First-principles data

Q: What does HSEsol give for Zn₈TiSn₁₅O₄₀ [No. 8]?
A: The computed band gap is 3.08 eV.

Task: estimate the r2SCAN0 result for calcium dihydride [No. 225] (+0.5% equibiaxial strain in (001)).
Answer: computed band gap 2.01 eV